Calculated properties

1. CaSc3Pt4 (P4/mmm): DFT (r2SCAN) calculated E_gap with SO coupling 0.00 eV
2. Sc5Si2Bi2 (Cmce): DFT (r2SCAN) calculated E_gap with SO coupling 0.00 eV